Simulation summary

r2SCAN+rVV10 with HSE06 band edges gives Ge on P's site in CuP10 (space group P-1) (site 2i at 0.5 0.63 0.25, in the growth that favours it most) a defect formation energy of the -1 charge state for E$_{F}$ at the valence band edge of 1.46 eV.
r2SCAN with HSE06 band edges predicts that a Pb self-interstitial (Pb$_{i}$) in orthorhombic lead zirconate (space group Pbam) (at the defect's most favorable μ limit) has a defect formation energy of the +4 charge state for E$_{F}$ at the valence band edge of -2.78 eV, a defect formation energy of the +3 charge state for E$_{F}$ at the valence band edge of -0.96 eV, a defect formation energy of the +1 charge state for E$_{F}$ at the valence band edge of 3.21 eV, a defect formation energy of the -1 charge state for E$_{F}$ at the valence band edge of 9.00 eV and a defect formation energy of the -2 charge state for E$_{F}$ at the valence band edge of 12.03 eV.
r2SCAN with HSE06 band edges predicts that a Be dopant on an In site (BeIn) in rhombohedral indium gallium zinc oxide (space group R3m) (at the defect's most favorable μ limit) (remark: further charges may be stable) has a defect formation energy of the +3 charge state for E$_{F}$ at the valence band edge of 1.74 eV, a defect formation energy of the +2 charge state for E$_{F}$ at the valence band edge of 1.93 eV, a defect formation energy of the +1 charge state for E$_{F}$ at the valence band edge of 2.81 eV, a defect formation energy of the 0 charge state for E$_{F}$ at the valence band edge of 3.62 eV and a defect formation energy of the -1 charge state for E$_{F}$ at the valence band edge of 4.60 eV.
r2SCAN with HSE06 band edges gives a Na dopant on a Ca site (NaCa) in orthorhombic Ca$_{4}$(CN$_{2}$)N$_{2}$ (space group Pnma) (4c site (0.38, 0.25, 0.88), most favorable growth conditions for this defect) (remark: further charges may be stable) a defect formation energy of the +2 charge state for E$_{F}$ at the valence band edge of 0.40 eV, a defect formation energy of the +1 charge state for E$_{F}$ at the valence band edge of 1.75 eV, a defect formation energy of the 0 charge state for E$_{F}$ at the valence band edge of 1.44 eV and a defect formation energy of the -1 charge state for E$_{F}$ at the valence band edge of 2.27 eV.
r2SCAN with HSE06 band edges predicts that a Li dopant on a Mg site (LiMg) in tetragonal Cu$_{2}$MgO$_{4}$ (copper magnesium oxide) (space group I4$_{1}$/a) (in equilibrium with the host's decomposition products) has a defect formation energy of the +1 charge state for E$_{F}$ at the valence band edge of 1.24 eV and a defect formation energy of the -1 charge state for E$_{F}$ at the valence band edge of 2.78 eV.
r2SCAN with HSE06 band edges gives a La dopant on a Sr site (LaSr) in β-strontium hafnium sulfide (at the defect's most favorable μ limit) a defect formation energy of the +1 charge state for E$_{F}$ at the valence band edge of -2.23 eV and a defect formation energy of the 0 charge state for E$_{F}$ at the valence band edge of 0.09 eV.
r2SCAN with HSE06 band edges predicts that Pt vacancy in half-Heusler ScPtSb (space group F-43m) (in the growth that favours it most) (remark: further charges may be stable) has a defect formation energy of the 0 charge state for E$_{F}$ at the valence band edge of 0.76 eV and a defect formation energy of the -1 charge state for E$_{F}$ at the valence band edge of 1.44 eV.
r2SCAN with HSE06 band edges predicts that a Si monovacancy (VSi) in tetragonal Y$_{4}$Si$_{2}$O$_{7}$S$_{3}$ (space group I4$_{1}$/amd) (at the defect's most favorable μ limit) (remark: further charges may be stable) has a defect formation energy of the +2 charge state for E$_{F}$ at the valence band edge of 5.97 eV, a defect formation energy of the 0 charge state for E$_{F}$ at the valence band edge of 5.17 eV, a defect formation energy of the -2 charge state for E$_{F}$ at the valence band edge of 6.72 eV and a defect formation energy of the -4 charge state for E$_{F}$ at the valence band edge of 9.96 eV.
r2SCAN with HSE06 band edges gives a S self-interstitial (S$_{i}$) in orthorhombic Sc$_{2}$SeS$_{2}$ (space group Immm) (at the defect's most favorable μ limit) a defect formation energy of the 0 charge state for E$_{F}$ at the valence band edge of 1.05 eV and a defect formation energy of the -1 charge state for E$_{F}$ at the valence band edge of 3.00 eV.
r2SCAN+rVV10 with HSE06 band edges predicts that H at an interstitial site (H$_{i}$) in cubic Y-Au-Bi compound Y$_{3}$Au$_{3}$Bi$_{4}$ (space group I$\bar{4}$3d) (at the defect's most favorable μ limit) has a defect formation energy of the +1 charge state for E$_{F}$ at the valence band edge of 1.13 eV, a defect formation energy of the 0 charge state for E$_{F}$ at the valence band edge of 1.78 eV and a defect formation energy of the -1 charge state for E$_{F}$ at the valence band edge of 2.44 eV.
r2SCAN with HSE06 band edges predicts that Nb on Si's site in ZnSiAsP (space group I212121) (in the growth that favours it most) has a defect formation energy of the +1 charge state for E$_{F}$ at the valence band edge of 1.58 eV, a defect formation energy of the 0 charge state for E$_{F}$ at the valence band edge of 2.21 eV, a defect formation energy of the -1 charge state for E$_{F}$ at the valence band edge of 3.59 eV and a defect formation energy of the -2 charge state for E$_{F}$ at the valence band edge of 6.09 eV.
r2SCAN with HSE06 band edges gives a Bi-on-Mg antisite (BiMg) in monoclinic Bi$_{2}$MgO$_{4}$ (bismuth magnesium oxide) (space group C2/m) (at the defect's most favorable μ limit) (remark: further charges may be stable) a defect formation energy of the +3 charge state for E$_{F}$ at the valence band edge of -3.85 eV, a defect formation energy of the +2 charge state for E$_{F}$ at the valence band edge of -2.42 eV, a defect formation energy of the +1 charge state for E$_{F}$ at the valence band edge of -1.32 eV, a defect formation energy of the -1 charge state for E$_{F}$ at the valence band edge of 4.75 eV, a defect formation energy of the -2 charge state for E$_{F}$ at the valence band edge of 7.92 eV and a defect formation energy of the -3 charge state for E$_{F}$ at the valence band edge of 10.78 eV.